First-principles data

Task: estimate the r²SCAN result for orthorhombic RhB (space group Pnma).
Answer: magnetic moment per formula unit 0.00 μB

Q: What does r²SCAN+rVV10 give for monoclinic Fe7Ga3 (space group C2/m)?
A: The magnetic moment per formula unit is 17.35 μB.

Q: What does r²SCAN give for orthorhombic Ge3Si (space group Pmna)?
A: The magnetic moment per formula unit is 0.00 μB.

Task: estimate the GGA-PBE result for orthorhombic NaLaNi2O4 (space group Amm2) (remark: another spin order may be lower).
Answer: magnetic moment per formula unit 0.90 μB

Task: estimate the PBEsol+SOC result for orthorhombic UPt2 (space group Cmcm) (remark: doubtful; other calculations of this phase find no net moment).
Answer: magnetic moment per formula unit 0.70 μB

Task: estimate the r²SCAN+rVV10 result for Mg12Zn3RhTe16 (space group I-43m).
Answer: magnetic moment per formula unit 0.00 μB

Task: estimate the r²SCAN result for orthorhombic Ag3Ga2Te5 (space group Imm2).
Answer: magnetic moment per formula unit 0.00 μB

Q: What does WC give for BaFeSeO6 (space group P312) (remark: another spin order may be lower)?
A: The magnetic moment per formula unit is 2.00 μB.

Task: estimate the r²SCAN+U result for tetragonal RbSr2Cr2F11 (space group I4/mmm).
Answer: magnetic moment per formula unit 0.00 μB

Task: estimate the r²SCAN result for V2Mn4Al3 (space group P-3m1).
Answer: magnetic moment per formula unit 0.00 μB

Q: What does r²SCAN give for orthorhombic Gd2IrO6 (space group P2_12_12_1)?
A: The magnetic moment per formula unit is 0.00 μB.

Q: What does HSE give for orthorhombic Cs4NbInP4 (space group I222)?
A: The magnetic moment per formula unit is 0.00 μB.

Task: estimate the r²SCAN+rVV10 result for trigonal NaLaSi2Te2O12 (space group P312).
Answer: magnetic moment per formula unit 0.00 μB

Q: What does r²SCAN give for orthorhombic Ba8InAl2 (space group Immm)?
A: The magnetic moment per formula unit is 1.12 μB.

Q: What does r²SCAN+U give for rutile MnF2 (space group P42/mnm)?
A: The magnetic moment per formula unit is 0.00 μB.

Task: estimate the r²SCAN+U result for orthorhombic CrCl2F (space group Immm).
Answer: magnetic moment per formula unit 0.00 μB